First-principles data

Crystal & Space group & Theory & Result \\
\hline
trigonal CaLaZn3In & P3m1 & DFT (PBEsol) & unit-cell volume (Z = 1) 137.7 Å³ \\
orthorhombic V3Co4Ge2Si2 & Immm & DFT (r2SCAN) & volume of the conventional unit cell 270.7 Å³; number of formula units Z 2 \\
HfZnAl2 & I4/mmm & DFT (PBEsol) & cell volume 135.3 Å³; number of formula units Z 2; volume per atom 16.91 Å³ \\
monoclinic Pb2VO2(SeO3)2Cl & P21 & DFT (r2SCAN) & unit cell volume (28 atoms) 444.4 Å³ \\
trigonal ordered In0.5Ga0.5N & P3m1 & DFT (r2SCAN) & unit cell volume (4 atoms) 54.05 Å³ \\
ScHfZn2 & Fm-3m & DFT (r2SCAN) & unit cell volume (Z = 4) 288.0 Å³ \\
Li2CuN & P6/mmm & DFT (r2SCAN) & unit cell volume 42.96 Å³; number of formula units Z 1 \\
NaSi3BO8 & P-1 & r2SCAN+rVV10 & conventional cell volume 289.6 Å³; number of atoms in the cell 26 \\
cubic AlSn6O8 & F-43m & DFT (r2SCAN) & unit cell volume 1068 Å³; number of atoms in the cell 60 \\
AgGaSeS & P21/c & DFT (PBE) & cell volume (Z = 4) 374.4 Å³ \\
monoclinic C2CuN2S2 & P21/c & HSE06+D3(BJ) & cell volume V (Z = 2) 244.1 Å³; volume per atom 17.44 Å³ \\
Rb2Cu2GeS4 & C222 & rev-vdW-DF2 & conventional cell volume 442.1 Å³; number of formula units Z 2; volume per atom 24.56 Å³ \\
rock-salt InN & Fm-3m & SevenNet-l3i5 (machine-learned potential) & conventional cell volume (Z = 4) 104.5 Å³; volume per atom 13.07 Å³ \\
trigonal Hf2NbC3 & P-3m1 & hybrid DFT (HSE06) & unit cell volume 71.71 Å³; number of atoms in the cell 6 \\
spinel CdIn2S4 & - & r2SCANh & volume of the unit cell (Z = 8) 1291 Å³ \\
orthorhombic LuLaTe6 & Amm2 & PBE+D3(BJ) & unit cell volume 475.0 Å³; number of formula units Z 2 \\